| Formula | System | Functional | Band gap Eg used in the calculation (HSE06 including spin–orbit interaction, overlap counted as negative) [eV] |
|---|---|---|---|
| chalcopyrite CdSnP2 | temperature: 900, bands: hse06, doping: 19 | r2SCAN's bands fitted to HSE06's (with spin-orbit coupling) | 1.19 |